MnAl2 (space group Fddd), (010) surface, 5.9 Å film by r2SCAN => density of electronic states g(E) within roughly 0.2 eV on either side of the Fermi level 0.542 states/eV per atom, spin polarization near the Fermi level -54.67 %, largest single-site spin moment (m_max) 3.550 μ_B
TiIrAl (space group P63/mmc, No. 194) by r2SCAN => Ti spin moment magnitude (with SOC) 0.37 μ_B, total spin mag. moment incl. SO coupling 0.44 μB per formula unit
Cu2CdSiSe2Te2 (space group C2), Sb substituting for Si, 1 in 5 by PBEsol (remark: doubtful) => total spin magnetic moment of the cell 0.498 μ_B, largest single-site spin moment (m_max) 0.060 μ_B
magnesium carbodiimide (space group R-3m, No. 166), biaxially strained by +2.25% in the (0001) plane, cell otherwise fixed by r2SCAN => total energy per atom referenced to zero strain 6.130 meV per atom, mean in-plane stress σ_∥ (positive = tensile) 4.210 GPa
Fe14ZnSi (space group P4/mmm, No. 123) by r2SCAN => Fe 3d projected DOS at the Fermi level (states/eV per Fe atom) 0.52, Zn 3d projected DOS at the Fermi level (states/eV per Zn atom) 0.015, Si 3p projected DOS at the Fermi level (states/eV per Si atom) 0.24
CdZn2Se3 (space group P3m1, No. 156), under 1.5 GPa by r2SCAN => cell volume per atom 24.1 Å³ per atom
CdTe, Li migration by the interstitial mechanism, zinc-blende, charge +1 by r2SCAN (remark: this method missed its lab check) => energy barrier for migration in three dimensions 0.30 eV
Fe2Ni5 (space group C2/c, No. 15) by r2SCAN => computed band gap 0.00 eV